First-principles data

## O2 S1 Se1 Sr2 Zn2 (P3m1, #156), substitutional nitrogen on the oxygen site, site 1c at 2/3 1/3 0.43
r2SCAN with HSE06 band edges results
zero phonon line (hole capture at charge -1): 1.69 eV
relaxation energy (hole capture at charge -1): 0.56 eV
mean phonon energy (hole capture at charge -1): 34 meV
lower bound on the Huang Rhys factor (hole capture at charge -1): 16.5
classical barrier to nonradiative capture (hole capture at charge -1): 0.57 eV
emission peak if radiative (hole capture at charge -1): 1.13 eV

## PrCo5P3 (Pnma)
r²SCAN results
nearest neighbours (Co–P): 2.13 Å
nearest neighbours (Pr–P): 2.86 Å